First-principles data

zinc vanadium oxide (Zn4V2O9) [P21, monoclinic] by r²SCAN (remark: signs depend on the cell's orientation) → piezoelectric strain constant d34 4.7 pC/N, piezoelectric strain constant d36 -7.8 pC/N
strontium lanthanum chromium oxide (SrLaCrO4) [I4mm, tetragonal] by r2SCAN+U and HSE06 (remark: signs depend on the cell's orientation) → piezoelectric strain constant d15 4.7 pC/N, piezoelectric strain constant d31 1.1 pC/N, piezoelectric strain constant d33 -2.5 pC/N
Na3Sr3GaAs4 [P63mc] by r2SCAN+rVV10 and r2SCAN (remark: signs depend on the cell's orientation) → piezoelectric strain constant d15 -0.8 pC/N, piezoelectric strain constant d31 3.8 pC/N, piezoelectric strain constant d33 -7.8 pC/N
AgInGeSe4 [I-4] by r2SCAN+rVV10 and r2SCAN (remark: signs depend on the cell's orientation) → piezoelectric strain constant d14 7.2 pC/N, piezoelectric strain constant d15 0.6 pC/N, piezoelectric strain constant d31 -0.6 pC/N, piezoelectric strain constant d36 3.9 pC/N
zinc thiogallate [P-42m, tetragonal] by r²SCAN (remark: signs depend on the cell's orientation) → piezoelectric strain constant d14 3.0 pC/N, piezoelectric strain constant d36 2.1 pC/N
Na3B3O4(OH)4 [Cc] by r²SCAN (remark: signs depend on the cell's orientation) → piezoelectric strain constant d11 -2.8 pC/N, piezoelectric strain constant d12 3.7 pC/N, piezoelectric strain constant d13 -10.0 pC/N, piezoelectric strain constant d15 -1.0 pC/N, piezoelectric strain constant d24 -0.8 pC/N, piezoelectric strain constant d26 -8.6 pC/N
Ge3P4 [P-43m, cubic] by r²SCAN (remark: signs depend on the cell's orientation) → piezoelectric strain constant d14 4.6 pC/N
half-Heusler NbRuSb by r²SCAN (remark: signs depend on the cell's orientation) → piezoelectric strain constant d14 -20.5 pC/N
Cu2InGaTe2Se2 [C2, monoclinic] by r2SCAN+rVV10 and r2SCAN (remark: signs depend on the cell's orientation) → piezoelectric strain constant d14 -0.9 pC/N, piezoelectric strain constant d16 0.3 pC/N, piezoelectric strain constant d21 -0.1 pC/N, piezoelectric strain constant d22 0.6 pC/N, piezoelectric strain constant d23 -0.6 pC/N, piezoelectric strain constant d25 -0.6 pC/N
Mg2Si2AsP3 [C2] by r²SCAN (remark: signs depend on the cell's orientation) → piezoelectric strain constant d34 -3.4 pC/N, piezoelectric strain constant d36 -0.3 pC/N
Cs3SbO3 [P213] by r2SCAN+rVV10 and r2SCAN (remark: signs depend on the cell's orientation) → piezoelectric strain constant d14 3.7 pC/N
Al2CS [I-42d, tetragonal] by r²SCAN (remark: signs depend on the cell's orientation) → piezoelectric strain constant d14 0.4 pC/N, piezoelectric strain constant d36 1.6 pC/N
Ag2Ga2TeS3 [C2] by r²SCAN (remark: signs depend on the cell's orientation) → piezoelectric strain constant d14 -5.8 pC/N, piezoelectric strain constant d16 -9.0 pC/N, piezoelectric strain constant d21 -6.6 pC/N, piezoelectric strain constant d22 -0.4 pC/N, piezoelectric strain constant d23 5.2 pC/N, piezoelectric strain constant d25 1.3 pC/N
MnGa2Te3S [P1, triclinic] by r2SCAN+rVV10 and PBEsol+U (remark: signs depend on the cell's orientation) → piezoelectric strain constant d31 -0.5 pC/N, piezoelectric strain constant d32 0.7 pC/N, piezoelectric strain constant d33 0.4 pC/N, piezoelectric strain constant d34 -1.1 pC/N, piezoelectric strain constant d35 -0.7 pC/N, piezoelectric strain constant d36 3.2 pC/N
lanthanum manganese iron sulfide (La3MnFeS7) [P63, hexagonal] by r2SCAN and HSE06 (remark: signs depend on the cell's orientation) → piezoelectric strain constant d14 1.6 pC/N, piezoelectric strain constant d15 -5.9 pC/N, piezoelectric strain constant d31 -15.5 pC/N, piezoelectric strain constant d33 43.0 pC/N
γ-lead tetragermanate by r²SCAN (remark: signs depend on the cell's orientation) → piezoelectric strain constant d34 -13.8 pC/N, piezoelectric strain constant d36 -18.3 pC/N
indium gallium phosphide (In3GaP4) [P-43m, cubic] by r²SCAN (remark: signs depend on the cell's orientation) → piezoelectric strain constant d14 -0.7 pC/N
CsLaP4O12 [P21] by r²SCAN (remark: signs depend on the cell's orientation) → piezoelectric strain constant d14 -1.3 pC/N, piezoelectric strain constant d16 -3.0 pC/N, piezoelectric strain constant d21 -0.9 pC/N, piezoelectric strain constant d22 -0.4 pC/N, piezoelectric strain constant d23 1.0 pC/N, piezoelectric strain constant d25 0.7 pC/N
calcium indium gallium fluoride (CaInGaF6) [P312, trigonal] by r²SCAN (remark: signs depend on the cell's orientation) → piezoelectric strain constant d14 33.2 pC/N, piezoelectric strain constant d22 -44.6 pC/N
aluminum thiophosphate [I-4, tetragonal] by r²SCAN (remark: signs depend on the cell's orientation) → piezoelectric strain constant d14 -0.3 pC/N, piezoelectric strain constant d15 0.0 pC/N, piezoelectric strain constant d31 -3.0 pC/N, piezoelectric strain constant d36 -10.7 pC/N
magnesium cadmium telluride (Mg2CdTe3) [Cc, monoclinic] by r2SCAN+rVV10 and r2SCAN (remark: signs depend on the cell's orientation) → piezoelectric strain constant d11 2.9 pC/N, piezoelectric strain constant d12 -2.8 pC/N, piezoelectric strain constant d13 -0.1 pC/N, piezoelectric strain constant d15 4.1 pC/N, piezoelectric strain constant d24 4.6 pC/N, piezoelectric strain constant d26 -5.4 pC/N
CaMg2SbAs [P3m1] by r2SCAN+rVV10 and r2SCAN (remark: signs depend on the cell's orientation) → piezoelectric strain constant d15 -1.6 pC/N, piezoelectric strain constant d22 0.8 pC/N, piezoelectric strain constant d31 -0.2 pC/N, piezoelectric strain constant d33 -0.1 pC/N
strontium niobium nitride (Sr2NbN3) [Cmc21, orthorhombic] by r²SCAN (remark: signs depend on the cell's orientation) → piezoelectric strain constant d15 -4.4 pC/N, piezoelectric strain constant d24 -2.2 pC/N, piezoelectric strain constant d31 -6.9 pC/N, piezoelectric strain constant d32 -10.7 pC/N, piezoelectric strain constant d33 22.9 pC/N
CuZnV2O7 [C2] by r2SCAN and HSE06 (remark: signs depend on the cell's orientation) → piezoelectric strain constant d14 -4.4 pC/N, piezoelectric strain constant d16 5.0 pC/N, piezoelectric strain constant d21 -3.2 pC/N, piezoelectric strain constant d22 0.1 pC/N, piezoelectric strain constant d23 -0.1 pC/N, piezoelectric strain constant d25 -2.6 pC/N
cesium tetrafluoroaluminate [P-62m, hexagonal] by r²SCAN (remark: signs depend on the cell's orientation) → piezoelectric strain constant d11 1.5 pC/N
melilite-type Sr2MgGe2O7 by r²SCAN (remark: signs depend on the cell's orientation) → piezoelectric strain constant d14 4.1 pC/N, piezoelectric strain constant d36 -1.7 pC/N
zinc scandium vanadium oxide (ZnSc2VO6) [P1, triclinic] by r2SCAN+U and HSE06 (remark: signs depend on the cell's orientation) → piezoelectric strain constant d21 -4.6 pC/N, piezoelectric strain constant d22 5.8 pC/N, piezoelectric strain constant d23 1.4 pC/N, piezoelectric strain constant d24 -11.3 pC/N, piezoelectric strain constant d25 1.9 pC/N, piezoelectric strain constant d26 -1.5 pC/N
MgZnSi2As4 [I-4, tetragonal] by r²SCAN (remark: signs depend on the cell's orientation) → piezoelectric strain constant d14 0.7 pC/N, piezoelectric strain constant d15 0.9 pC/N, piezoelectric strain constant d31 0.7 pC/N, piezoelectric strain constant d36 -0.6 pC/N
tantalum niobium oxide (TaNbO5) [Cc, monoclinic] by r²SCAN (remark: signs depend on the cell's orientation) → piezoelectric strain constant d11 -7.6 pC/N, piezoelectric strain constant d12 0.2 pC/N, piezoelectric strain constant d13 -2.6 pC/N, piezoelectric strain constant d15 29.1 pC/N, piezoelectric strain constant d24 67.9 pC/N, piezoelectric strain constant d26 -33.5 pC/N
magnesium cadmium telluride (MgCd2Te3) [Cc, monoclinic] by r2SCAN+rVV10 and r2SCAN (remark: signs depend on the cell's orientation) → piezoelectric strain constant d31 1.7 pC/N, piezoelectric strain constant d32 1.7 pC/N, piezoelectric strain constant d33 -3.4 pC/N, piezoelectric strain constant d35 0.1 pC/N
cerium zirconium fluoride (CeZrF7) [P21, monoclinic] by r2SCAN+U and HSE06 (remark: signs depend on the cell's orientation) → piezoelectric strain constant d14 -1.2 pC/N, piezoelectric strain constant d16 2.2 pC/N, piezoelectric strain constant d21 -3.7 pC/N, piezoelectric strain constant d22 7.5 pC/N, piezoelectric strain constant d23 0.3 pC/N, piezoelectric strain constant d25 -1.9 pC/N
La15GdO24 [C2] by r2SCAN and HSE06 (remark: signs depend on the cell's orientation) → piezoelectric strain constant d14 -0.2 pC/N, piezoelectric strain constant d16 -0.4 pC/N, piezoelectric strain constant d21 -0.1 pC/N, piezoelectric strain constant d22 -0.2 pC/N, piezoelectric strain constant d23 -0.2 pC/N, piezoelectric strain constant d25 0.1 pC/N